AMSET (r²SCAN's bands fitted to HSE06's, with spin-orbit coupling) run on tetragonal ZnBeI4 (I-4), temperature: 300, bands: hse06, carriers: holes, doping: 19 finished: share of polar phonons in the pure crystal's scattering of holes at 300 K = 91 %, conductivity with 10¹⁹ holes per cm³ at 300 K by AMSET = 28 S/cm, Seebeck coefficient with 10¹⁹ holes per cm³ at 300 K by AMSET = 310 μV/K
AMSET (r²SCAN's bands fitted to HSE06's, with spin-orbit coupling) run on TeO3 (R-3c), temperature: 300, bands: hse06, carriers: holes, doping: 19 finished: share of polar phonons in the pure crystal's scattering of holes at 300 K = 89 %, rate at which polar phonons scatter holes in the pure crystal at 300 K = 83.4 per ps, conductivity with 10¹⁹ holes per cm³ at 300 K by AMSET = 8 S/cm, Seebeck coefficient with 10¹⁹ holes per cm³ at 300 K by AMSET = 513 μV/K
AMSET (r²SCAN's bands fitted to HSE06's, with spin-orbit coupling) run on rhombohedral YBiBr6 (R3), temperature: 300, bands: hse06, carriers: holes, doping: 19 finished: share of polar phonons in the pure crystal's scattering of holes at 300 K = 93 %, rate at which polar phonons scatter holes in the pure crystal at 300 K = 452.8 per ps, conductivity with 10¹⁹ holes per cm³ at 300 K by AMSET = 2 S/cm, Seebeck coefficient with 10¹⁹ holes per cm³ at 300 K by AMSET = 454 μV/K